At the r2SCAN level, U2Pt2In (P4/mbm) shows an In 5s orbital occupancy per atom of 1.1, an In 5s-band center vs. E$_{F}$ (occupied states) of -5.64 eV, an In 5p orbital occupancy per atom of 1.9 and an In 5p-band center vs. E$_{F}$ (occupied states) of -2.48 eV.
At the r2SCAN+U level, K$_{3}$CaNp$_{2}$O$_{9}$ (P3m1) shows a K 3p orbital occupancy per atom of 6.0, a K 3p-band center vs. VBM (occupied states) of -11.74 eV, a Np 6d orbital occupancy per atom of 1.8, a Np 6d-band center vs. VBM (occupied states) of -3.10 eV, a Np 5f orbital occupancy per atom of 3.5 and a Np 5f-band center vs. VBM (occupied states) of -1.73 eV.
At the r2SCAN level, ordered Mg$_{0.25}$Zn$_{0.75}$S (Pm) shows a Zn 3d orbital occupancy per atom of 10, a Zn 3d-band center vs. VBM (occupied states) of -5.91 eV, a S 3p orbital occupancy per atom of 5.3 and a S 3p-band center vs. VBM (occupied states) of -2.24 eV.
At the r2SCAN+rVV10 level, Y$_{5}$In$_{2}$Te$_{2}$ (Cmce) shows a Te 5s orbital occupancy per atom of 1.6, a Te 5s-band center vs. E$_{F}$ (occupied states) of -12.54 eV, a Te 5p orbital occupancy per atom of 4.5 and a Te 5p-band center vs. E$_{F}$ (occupied states) of -4.27 eV.
At the r2SCAN level, V$_{4}$Fe$_{5}$Al (P4/mmm) shows a V 3d orbital occupancy per atom of 3.9, a V 3d-band center vs. E$_{F}$ (occupied states) of -2.48 eV, a Fe 3d orbital occupancy per atom of 6.8, a Fe 3d-band center vs. E$_{F}$ (occupied states) of -2.66 eV, an Al 3p orbital occupancy per atom of 2.5 and an Al 3p-band center vs. E$_{F}$ (occupied states) of -3.95 eV.
At the r2SCAN+U level, K$_{4}$PbNp$_{3}$O$_{12}$ (Im$\bar{3}$m) shows a Np 6d orbital occupancy per atom of 1.7, a Np 6d-band center vs. VBM (occupied states) of -3.51 eV, a Np 5f orbital occupancy per atom of 3.6, a Np 5f-band center vs. VBM (occupied states) of -1.82 eV, an O 2p orbital occupancy per atom of 4.6 and an O 2p-band center vs. VBM (occupied states) of -2.51 eV.
According to r2SCAN, La$_{2}$CuSn (P2$_{1}$/m) has a La 5d orbital occupancy per atom of 2.1, a La 5d-band center vs. E$_{F}$ (occupied states) of -1.59 eV, a La 4f orbital occupancy per atom of 0.1, a La 4f-band center vs. E$_{F}$ (occupied states) of -1.26 eV, a Cu 3d orbital occupancy per atom of 9.7 and a Cu 3d-band center vs. E$_{F}$ (occupied states) of -3.00 eV.
According to r2SCAN, tetragonal CeCu₂NpO₂S₂ (P4mm) has a Np 6d orbital occupancy per atom of 1.4, a Np 6d-band center vs. VBM (occupied states) of -5.30 eV, a Np 5f orbital occupancy per atom of 4.2, a Np 5f-band center vs. VBM (occupied states) of -0.73 eV, an O 2p orbital occupancy per atom of 4.7 and an O 2p-band center vs. VBM (occupied states) of -5.08 eV.
At the r2SCAN+U level, Rb$_{4}$Ac$_{3}$PuO$_{8}$ (R$\bar{3}$m) shows a Rb 4p orbital occupancy per atom of 5.9, a Rb 4p-band center vs. VBM (occupied states) of -12.32 eV, an Ac 6d orbital occupancy per atom of 1.1, an Ac 6d-band center vs. VBM (occupied states) of -3.51 eV, an Ac 5f orbital occupancy per atom of 0.4 and an Ac 5f-band center vs. VBM (occupied states) of -2.96 eV.
According to r2SCAN, Zr$_{2}$Fe$_{2}$Al (Cmmm) has a Zr 4d orbital occupancy per atom of 3.2, a Zr 4d-band center vs. E$_{F}$ (occupied states) of -2.25 eV, a Fe 3d orbital occupancy per atom of 6.8, a Fe 3d-band center vs. E$_{F}$ (occupied states) of -2.52 eV, an Al 3p orbital occupancy per atom of 2.4 and an Al 3p-band center vs. E$_{F}$ (occupied states) of -2.50 eV.
According to r2SCAN+rVV10, C$_{7}$H$_{6}$AgF$_{3}$N$_{4}$O$_{3}$S (P2$_{1}$) has a N 2p orbital occupancy per atom of 3.4, a N 2p-band center vs. VBM (occupied states) of -5.76 eV, a H 1s orbital occupancy per atom of 0.6, a H 1s-band center vs. VBM (occupied states) of -7.61 eV, a S 3p orbital occupancy per atom of 1.4 and a S 3p-band center vs. VBM (occupied states) of -7.12 eV.
According to r2SCAN+U, Mg$_{2}$CrV$_{3}$O$_{8}$ (R$\bar{3}$) has a Cr 3d orbital occupancy per atom of 4.1, a Cr 3d-band center vs. VBM (occupied states) of -3.14 eV, a V 3d orbital occupancy per atom of 3.1, a V 3d-band center vs. VBM (occupied states) of -2.59 eV, an O 2p orbital occupancy per atom of 5.2 and an O 2p-band center vs. VBM (occupied states) of -4.58 eV.
At the r2SCAN+rVV10 level, Rb$_{3}$InS$_{3}$ (C2/m) shows a Rb 4p orbital occupancy per atom of 6.0, a Rb 4p-band center vs. VBM (occupied states) of -10.11 eV, an In 5s orbital occupancy per atom of 0.9, an In 5s-band center vs. VBM (occupied states) of -5.54 eV, an In 5p orbital occupancy per atom of 1.7 and a S 3p orbital occupancy per atom of 5.1.
According to r2SCAN, Sr$_{2}$Ir$_{5}$Ge$_{4}$ (Fmmm) has an Ir 5d orbital occupancy per atom of 8.2, an Ir 5d-band center vs. E$_{F}$ (occupied states) of -2.98 eV, a Ge 4s orbital occupancy per atom of 1.4, a Ge 4s-band center vs. E$_{F}$ (occupied states) of -9.73 eV, a Ge 4p orbital occupancy per atom of 2.9 and a Ge 4p-band center vs. E$_{F}$ (occupied states) of -4.29 eV.
According to r2SCAN, La2AlSn (P21/m) has a Sn 5s orbital occupancy per atom of 1.3, a Sn 5s-band center vs. E$_{F}$ (occupied states) of -7.36 eV, a Sn 5p orbital occupancy per atom of 2.9 and a Sn 5p-band center vs. E$_{F}$ (occupied states) of -2.02 eV.
According to r2SCAN, Tb2Pt9Ge3 (C2/c) has a Ge 4p orbital occupancy per atom of 2.8 and a Ge 4p-band center vs. E$_{F}$ (occupied states) of -4.99 eV.